Computed values

With r2SCAN+U, we obtain for orthorhombic CsPuCl₅ (space group Immm) a unit cell volume of 484.5 Å³ and a number of formula units Z of 2.
Calculations on rhombohedral ZnHfO₃ (space group R3̄) with r2SCAN+rVV10 yield a unit cell volume (hexagonal axes, 30 atoms) of 342.6 Å³.